Q: What does r2SCAN+U+rVV10 give for Ni(BF₄)₂ in C2/c?
A: The isochoric molar heat capacity at 50 K is 43 J/(mol K), the isochoric molar heat capacity at 100 K is 87 J/(mol K), the isochoric molar heat capacity at 200 K is 148 J/(mol K), the isochoric molar heat capacity at 298 K is 187 J/(mol K), the isochoric molar heat capacity at 600 K is 240 J/(mol K) and the isochoric molar heat capacity at 1000 K is 260 J/(mol K).

Q: What does DFT-r2SCAN give for MgMnSc₄S₈ in R3m?
A: The isochoric molar heat capacity at 50 K is 63 J/(mol K), the isochoric molar heat capacity at 100 K is 172 J/(mol K), the isochoric molar heat capacity at 200 K is 280 J/(mol K), the isochoric molar heat capacity at 298 K is 315 J/(mol K), the isochoric molar heat capacity at 600 K is 340 J/(mol K) and the isochoric molar heat capacity at 1000 K is 346 J/(mol K).

Q: What does r2SCAN+rVV10 give for rock-salt SrSe in Fm-3m?
A: The isochoric molar heat capacity at 50 K is 21.0 J/(mol K), the isochoric molar heat capacity at 100 K is 38.8 J/(mol K), the isochoric molar heat capacity at 200 K is 46.6 J/(mol K), the isochoric molar heat capacity at 298 K is 48.4 J/(mol K), the isochoric molar heat capacity at 600 K is 49.6 J/(mol K) and the isochoric molar heat capacity at 1000 K is 49.8 J/(mol K).

Task: estimate the DFT-r2SCAN result for alpha-gadolinium disilicate (Gd2Si2O7).
Answer: isochoric molar heat capacity at 50 K 32 J/(mol K), isochoric molar heat capacity at 100 K 80 J/(mol K), isochoric molar heat capacity at 200 K 148 J/(mol K), isochoric molar heat capacity at 298 K 189 J/(mol K), isochoric molar heat capacity at 600 K 243 J/(mol K) and isochoric molar heat capacity at 1000 K 262 J/(mol K)

Task: estimate the r2SCAN+rVV10 result for Cs3OCl in Pnma.
Answer: isochoric molar heat capacity at 50 K 73.5 J/(mol K), isochoric molar heat capacity at 100 K 102.5 J/(mol K), isochoric molar heat capacity at 200 K 117.5 J/(mol K), isochoric molar heat capacity at 298 K 121.5 J/(mol K), isochoric molar heat capacity at 600 K 124.0 J/(mol K) and isochoric molar heat capacity at 1000 K 124.5 J/(mol K)

Q: What does DFT-r2SCAN give for FeNi3 in P63/mmc?
A: The isochoric molar heat capacity at 50 K is 12.8 J/(mol K), the isochoric molar heat capacity at 100 K is 49.6 J/(mol K), the isochoric molar heat capacity at 200 K is 82.0 J/(mol K), the isochoric molar heat capacity at 298 K is 91.2 J/(mol K), the isochoric molar heat capacity at 600 K is 97.6 J/(mol K) and the isochoric molar heat capacity at 1000 K is 98.8 J/(mol K).

Q: What does DFT-r2SCAN give for Ba₂CuO₂Cl in R-3m?
A: The isochoric molar heat capacity at 50 K is 52.8 J/(mol K), the isochoric molar heat capacity at 100 K is 91.2 J/(mol K), the isochoric molar heat capacity at 200 K is 121.8 J/(mol K), the isochoric molar heat capacity at 298 K is 133.8 J/(mol K), the isochoric molar heat capacity at 600 K is 145.2 J/(mol K) and the isochoric molar heat capacity at 1000 K is 148.2 J/(mol K).

Task: estimate the DFT-r2SCAN result for CaAl₂Se₂S₂ in Cccm.
Answer: isochoric molar heat capacity at 50 K 43.4 J/(mol K), isochoric molar heat capacity at 100 K 92.4 J/(mol K), isochoric molar heat capacity at 200 K 137.9 J/(mol K), isochoric molar heat capacity at 298 K 155.4 J/(mol K), isochoric molar heat capacity at 600 K 169.4 J/(mol K) and isochoric molar heat capacity at 1000 K 172.9 J/(mol K)

Task: estimate the DFT-r2SCAN result for beta-lithium boronitride (Li3BN2).
Answer: isochoric molar heat capacity at 50 K 6.0 J/(mol K), isochoric molar heat capacity at 100 K 28.2 J/(mol K), isochoric molar heat capacity at 200 K 74.4 J/(mol K), isochoric molar heat capacity at 298 K 100.2 J/(mol K), isochoric molar heat capacity at 600 K 129.6 J/(mol K) and isochoric molar heat capacity at 1000 K 141.0 J/(mol K)

Task: estimate the DFT-r2SCAN result for Ca₅V₃O₁₂F (calcium vanadate fluoride) in P-1.
Answer: isochoric molar heat capacity at 50 K 67 J/(mol K), isochoric molar heat capacity at 100 K 187 J/(mol K), isochoric molar heat capacity at 200 K 330 J/(mol K), isochoric molar heat capacity at 298 K 399 J/(mol K), isochoric molar heat capacity at 600 K 481 J/(mol K) and isochoric molar heat capacity at 1000 K 506 J/(mol K)

Q: What does r2SCAN+rVV10 give for Cs2ThCl6 in P-3m1?
A: The isochoric molar heat capacity at 50 K is 121.5 J/(mol K), the isochoric molar heat capacity at 100 K is 173.7 J/(mol K), the isochoric molar heat capacity at 200 K is 207.0 J/(mol K), the isochoric molar heat capacity at 298 K is 216.0 J/(mol K), the isochoric molar heat capacity at 600 K is 222.3 J/(mol K) and the isochoric molar heat capacity at 1000 K is 224.1 J/(mol K).

Task: estimate the DFT-r2SCAN result for PdAs2 in C2/c.
Answer: isochoric molar heat capacity at 50 K 19.5 J/(mol K), isochoric molar heat capacity at 100 K 44.4 J/(mol K), isochoric molar heat capacity at 200 K 64.2 J/(mol K), isochoric molar heat capacity at 298 K 69.6 J/(mol K), isochoric molar heat capacity at 600 K 73.5 J/(mol K) and isochoric molar heat capacity at 1000 K 74.4 J/(mol K)

Q: What does DFT-r2SCAN give for dissakisite CaLaMgAl₂Si₃O₁₂(OH)?
A: The isochoric molar heat capacity at 50 K is 33 J/(mol K), the isochoric molar heat capacity at 100 K is 114 J/(mol K), the isochoric molar heat capacity at 200 K is 260 J/(mol K), the isochoric molar heat capacity at 298 K is 352 J/(mol K), the isochoric molar heat capacity at 600 K is 473 J/(mol K) and the isochoric molar heat capacity at 1000 K is 515 J/(mol K).

Task: estimate the DFT-r2SCAN result for CsBiO₂ in C2/c.
Answer: isochoric molar heat capacity at 50 K 38.8 J/(mol K), isochoric molar heat capacity at 100 K 58.0 J/(mol K), isochoric molar heat capacity at 200 K 78.4 J/(mol K), isochoric molar heat capacity at 298 K 88.0 J/(mol K), isochoric molar heat capacity at 600 K 96.4 J/(mol K) and isochoric molar heat capacity at 1000 K 98.4 J/(mol K)

Q: What does r2SCAN+rVV10 give for RbMgAuSe₂ in Cmme?
A: The isochoric molar heat capacity at 50 K is 63.0 J/(mol K), the isochoric molar heat capacity at 100 K is 92.0 J/(mol K), the isochoric molar heat capacity at 200 K is 113.0 J/(mol K), the isochoric molar heat capacity at 298 K is 119.0 J/(mol K), the isochoric molar heat capacity at 600 K is 123.5 J/(mol K) and the isochoric molar heat capacity at 1000 K is 124.0 J/(mol K).

Task: estimate the DFT-r2SCAN result for SrMg₂(AsO₄)₂ in P-1.
Answer: isochoric molar heat capacity at 50 K 36 J/(mol K), isochoric molar heat capacity at 100 K 99 J/(mol K), isochoric molar heat capacity at 200 K 187 J/(mol K), isochoric molar heat capacity at 298 K 235 J/(mol K), isochoric molar heat capacity at 600 K 294 J/(mol K) and isochoric molar heat capacity at 1000 K 312 J/(mol K)

Q: What does DFT-r2SCAN give for Y3GaS6 in Cmc21?
A: The isochoric molar heat capacity at 50 K is 53 J/(mol K), the isochoric molar heat capacity at 100 K is 132 J/(mol K), the isochoric molar heat capacity at 200 K is 205 J/(mol K), the isochoric molar heat capacity at 298 K is 227 J/(mol K), the isochoric molar heat capacity at 600 K is 244 J/(mol K) and the isochoric molar heat capacity at 1000 K is 247 J/(mol K).

Q: What does DFT-r2SCAN give for Ba₄AgSb₃O₁₂ in Im-3m?
A: The isochoric molar heat capacity at 50 K is 110 J/(mol K), the isochoric molar heat capacity at 100 K is 234 J/(mol K), the isochoric molar heat capacity at 200 K is 360 J/(mol K), the isochoric molar heat capacity at 298 K is 416 J/(mol K), the isochoric molar heat capacity at 600 K is 474 J/(mol K) and the isochoric molar heat capacity at 1000 K is 490 J/(mol K).

Q: What does DFT-r2SCAN give for RhPO₄ (rhodium orthophosphate) in Imma?
A: The isochoric molar heat capacity at 50 K is 8.4 J/(mol K), the isochoric molar heat capacity at 100 K is 31.2 J/(mol K), the isochoric molar heat capacity at 200 K is 69.6 J/(mol K), the isochoric molar heat capacity at 298 K is 94.8 J/(mol K), the isochoric molar heat capacity at 600 K is 129.0 J/(mol K) and the isochoric molar heat capacity at 1000 K is 141.0 J/(mol K).

Task: estimate the DFT-r2SCAN result for PdGa₅ in I4/mcm.
Answer: isochoric molar heat capacity at 50 K 64.8 J/(mol K), isochoric molar heat capacity at 100 K 114.0 J/(mol K), isochoric molar heat capacity at 200 K 138.6 J/(mol K), isochoric molar heat capacity at 298 K 144.6 J/(mol K), isochoric molar heat capacity at 600 K 148.2 J/(mol K) and isochoric molar heat capacity at 1000 K 149.4 J/(mol K)

Task: estimate the DFT-r2SCAN result for SrRuO₃ (monostrontium ruthenate) in P2₁/m.
Answer: isochoric molar heat capacity at 50 K 15.5 J/(mol K), isochoric molar heat capacity at 100 K 42.0 J/(mol K), isochoric molar heat capacity at 200 K 79.0 J/(mol K), isochoric molar heat capacity at 298 K 98.0 J/(mol K), isochoric molar heat capacity at 600 K 116.5 J/(mol K) and isochoric molar heat capacity at 1000 K 121.5 J/(mol K)

Q: What does DFT-r2SCAN give for BaBi6O4(PO4)4 in P-1?
A: The isochoric molar heat capacity at 50 K is 149 J/(mol K), the isochoric molar heat capacity at 100 K is 291 J/(mol K), the isochoric molar heat capacity at 200 K is 462 J/(mol K), the isochoric molar heat capacity at 298 K is 561 J/(mol K), the isochoric molar heat capacity at 600 K is 694 J/(mol K) and the isochoric molar heat capacity at 1000 K is 741 J/(mol K).

Q: What does DFT-r2SCAN give for MnP-type cobalt monophosphide (CoP)?
A: The isochoric molar heat capacity at 50 K is 4.2 J/(mol K), the isochoric molar heat capacity at 100 K is 18.0 J/(mol K), the isochoric molar heat capacity at 200 K is 36.0 J/(mol K), the isochoric molar heat capacity at 298 K is 42.8 J/(mol K), the isochoric molar heat capacity at 600 K is 48.0 J/(mol K) and the isochoric molar heat capacity at 1000 K is 49.2 J/(mol K).

Task: estimate the DFT-r2SCAN result for BiGeF₇ in P2₁.
Answer: isochoric molar heat capacity at 50 K 44.1 J/(mol K), isochoric molar heat capacity at 100 K 95.4 J/(mol K), isochoric molar heat capacity at 200 K 158.4 J/(mol K), isochoric molar heat capacity at 298 K 186.3 J/(mol K), isochoric molar heat capacity at 600 K 213.3 J/(mol K) and isochoric molar heat capacity at 1000 K 220.5 J/(mol K)

Q: What does DFT-r2SCAN give for V₃SiC in Cmcm?
A: The isochoric molar heat capacity at 50 K is 7.0 J/(mol K), the isochoric molar heat capacity at 100 K is 35.0 J/(mol K), the isochoric molar heat capacity at 200 K is 76.5 J/(mol K), the isochoric molar heat capacity at 298 K is 96.5 J/(mol K), the isochoric molar heat capacity at 600 K is 116.0 J/(mol K) and the isochoric molar heat capacity at 1000 K is 121.5 J/(mol K).

Q: What does DFT-r2SCAN give for Li₂CeMgSe₄ in P2/m?
A: The isochoric molar heat capacity at 50 K is 68.0 J/(mol K), the isochoric molar heat capacity at 100 K is 137.6 J/(mol K), the isochoric molar heat capacity at 200 K is 180.0 J/(mol K), the isochoric molar heat capacity at 298 K is 190.4 J/(mol K), the isochoric molar heat capacity at 600 K is 196.8 J/(mol K) and the isochoric molar heat capacity at 1000 K is 198.4 J/(mol K).

Task: estimate the r2SCAN+rVV10 result for Cu2AuF8 in P-1.
Answer: isochoric molar heat capacity at 50 K 51 J/(mol K), isochoric molar heat capacity at 100 K 114 J/(mol K), isochoric molar heat capacity at 200 K 195 J/(mol K), isochoric molar heat capacity at 298 K 230 J/(mol K), isochoric molar heat capacity at 600 K 262 J/(mol K) and isochoric molar heat capacity at 1000 K 270 J/(mol K)

Q: What does r2SCAN+rVV10 give for Bi₄SnSe₇ in P-3m1?
A: The isochoric molar heat capacity at 50 K is 160 J/(mol K), the isochoric molar heat capacity at 100 K is 248 J/(mol K), the isochoric molar heat capacity at 200 K is 284 J/(mol K), the isochoric molar heat capacity at 298 K is 293 J/(mol K), the isochoric molar heat capacity at 600 K is 298 J/(mol K) and the isochoric molar heat capacity at 1000 K is 299 J/(mol K).

Task: estimate the DFT-r2SCAN result for half-Heusler ZrNiGe in F-43m.
Answer: isochoric molar heat capacity at 50 K 12.3 J/(mol K), isochoric molar heat capacity at 100 K 40.8 J/(mol K), isochoric molar heat capacity at 200 K 63.3 J/(mol K), isochoric molar heat capacity at 298 K 69.3 J/(mol K), isochoric molar heat capacity at 600 K 73.5 J/(mol K) and isochoric molar heat capacity at 1000 K 74.4 J/(mol K)

Task: estimate the r2SCAN+rVV10 result for InMo₃Te₃ in P6₃/m.
Answer: isochoric molar heat capacity at 50 K 71.4 J/(mol K), isochoric molar heat capacity at 100 K 122.5 J/(mol K), isochoric molar heat capacity at 200 K 157.5 J/(mol K), isochoric molar heat capacity at 298 K 165.9 J/(mol K), isochoric molar heat capacity at 600 K 172.2 J/(mol K) and isochoric molar heat capacity at 1000 K 173.6 J/(mol K)

Q: What does DFT-r2SCAN give for MgAl(HPO₄)(PO₄)·2H₂O in P2₁?
A: The isochoric molar heat capacity at 50 K is 34 J/(mol K), the isochoric molar heat capacity at 100 K is 99 J/(mol K), the isochoric molar heat capacity at 200 K is 198 J/(mol K), the isochoric molar heat capacity at 298 K is 262 J/(mol K), the isochoric molar heat capacity at 600 K is 361 J/(mol K) and the isochoric molar heat capacity at 1000 K is 408 J/(mol K).

Task: estimate the DFT-r2SCAN result for chalcopyrite silver indium disulfide (AgInS2).
Answer: isochoric molar heat capacity at 50 K 37.6 J/(mol K), isochoric molar heat capacity at 100 K 61.6 J/(mol K), isochoric molar heat capacity at 200 K 85.2 J/(mol K), isochoric molar heat capacity at 298 K 92.4 J/(mol K), isochoric molar heat capacity at 600 K 98.0 J/(mol K) and isochoric molar heat capacity at 1000 K 99.2 J/(mol K)